First-principles data

When Ni2Zn2Ge (P-3m1) is calculated with PBEsol, the magnetic moment per formula unit is 0.00 μB.
We ran TASK on CrBr2 (P-1) and found that its magnetic moment per formula unit is 0.00 μB.
When LiOH (P212121) is calculated with r²SCAN, the magnetic moment per formula unit is 0.00 μB.
When Nb6Hg2Zn (I4/mmm) is calculated with PBEsol, the magnetic moment per formula unit is 0.00 μB.